First-principles data

crystal & space group & system & functional & remark & result & experiment \\
\hline
TiSnBr6 & C2/m & - & DSH & - & calculated minimum vertical band gap 1.921 eV & - \\
CaB4S7 & Pmn2_1 & Cl dopant on a S site (Cl_S), crystallographic site 4b, atomic coordinates (0.12, 0.33, 0.47) & r²SCAN with HSE06 band edges & - & (+1/0) donor level above the valence band 2.69 eV; (+1/0) donor level below the conduction band 1.09 eV; (0/-1) acceptor level above the valence band 3.00 eV; (0/-1) acceptor level below the conduction band 0.78 eV & - \\
CsSmCdSe3 & Cmcm & on the r2SCAN+rVV10 structure & G0W0 and the Wannier-Mott model, for the lowest exciton, which may be dark or indirect & with the binding by the Wannier–Mott model; 4f levels left out & calculated optical bandgap (Eg^opt) 3.52 eV & band gap 2.47 eV (single crystal, (010) face) \\
InAl4Sb3As2 & R3m & - & r²SCAN & - & calculated density 4.391 g/cm³; mean nearest-neighbour distance 2.591 Å; a 4.289 Å; unit cell dimension c 52.54 Å; average of the 4 shortest interatomic distances from the In site 2.642 Å & - \\
α-Ir2CeSi2 & - & (001) surface plane, terminated by a half layer of Ce over Si & r²SCAN & - & out-of-plane displacement of outer cerium atoms (positive away from the slab centre) -0.25 Å & - \\
Pt4YSrSi4 & P4mm & - & r²SCAN & - & C11 220 GPa; C12 80.8 GPa; C13 118 GPa; C33 209 GPa; C44 67.7 GPa; C66 15.2 GPa & - \\
Pd2LaBaSb2 & P-3m1 & - & GGA-PBEsol & - & formation enthalpy -1.04 eV/atom & - \\
Zr3Cu4Si4 & Immm & - & fully quasi-harmonic phonons in HSE06 (with r²SCAN's k-mesh correction) & - & full-QHA orientation-averaged linear expansion coefficient αL at room temperature with the HSE06 hybrid functional 10.5 ppm/K & - \\